DFT results

We ran DFT-r2SCAN on TiPd2Au (P4/mmm) and found that its states at Fermi level with spin-orbit coupling is 0.53 per eV per atom. We ran DFT-r2SCAN on hexagonal intermetallic VCoIr (P6₃/mmc) and found that its states at Fermi level with spin-orbit coupling is 0.39 per eV per atom and its cohesive energy with spin-orbit coupling is 5.58 eV/atom. We ran DFT-r2SCAN on monoclinic intermetallic La₃Au₇Ga₄ (C2/m) and found that its states at Fermi level with spin-orbit coupling is 0.55 per eV per atom. When TiPtZn (P-62m) is calculated with DFT-r2SCAN, the states at Fermi level with spin-orbit coupling is 0.54 per eV per atom and the cohesive energy with spin-orbit coupling is 4.50 eV/atom. We ran DFT-r2SCAN on LaMg3Pt (P21/m) and found that its states at Fermi level with spin-orbit coupling is 0.44 per eV per atom and its cohesive energy with spin-orbit coupling is 3.37 eV/atom. When hexagonal intermetallic Zr₃NiAu₂Zn₃ (P-62m) is calculated with DFT-r2SCAN, the states at Fermi level with spin-orbit coupling is 0.77 per eV per atom. We ran DFT-r2SCAN on monoclinic palladium platinum germanide Pd₃PtGe₄ (Pm) and found that its states at Fermi level with spin-orbit coupling is 0.27 per eV per atom. When tetragonal intermetallic Ta₄CrMn (P4/mmm) is calculated with DFT-r2SCAN, the states at Fermi level with spin-orbit coupling is 0.64 per eV per atom and the cohesive energy with spin-orbit coupling is 6.15 eV/atom. We ran DFT-r2SCAN on CrPd5Sb (P4/mmm) and found that its states at Fermi level with spin-orbit coupling is 0.54 per eV per atom. We ran r2SCAN+rVV10 on PtAuBi4 (P21/c) and found that its states at Fermi level with spin-orbit coupling is 0.45 per eV per atom. When monoclinic intermetallic BaSrPt (C2/m) is calculated with r2SCAN+rVV10, the states at Fermi level with spin-orbit coupling is 0.38 per eV per atom. We ran r2SCAN+rVV10 on orthorhombic yttrium bismuth sulfide Y₄BiS₂ (Cmcm) and found that its states at Fermi level with spin-orbit coupling is 0.31 per eV per atom. When orthorhombic intermetallic VFe₅Pt₆ (Cmmm) is calculated with DFT-r2SCAN, the states at Fermi level with spin-orbit coupling is 0.52 per eV per atom and the cohesive energy with spin-orbit coupling is 5.28 eV/atom. When monoclinic intermetallic Co₅Ni₅Pt₂ (C2/m) is calculated with DFT-r2SCAN, the states at Fermi level with spin-orbit coupling is 0.67 per eV per atom and the cohesive energy with spin-orbit coupling is 4.73 eV/atom. We ran DFT-r2SCAN on CoPtO2 (R-3m) and found that its states at Fermi level with spin-orbit coupling is 0.10 per eV per atom and its cohesive energy with spin-orbit coupling is 4.94 eV/atom. We ran DFT-r2SCAN on Zr2IrGa2 (P4/mbm) and found that its states at Fermi level with spin-orbit coupling is 0.55 per eV per atom.